DFT results

- Y3IrGa3 (C2/m, monoclinic): DFT-r2SCAN unit cell volume (28 atoms) 612.6 Å³
- LuIrBi (F-43m, cubic): DFT-PBE unit cell volume (Z = 4) 291.8 Å³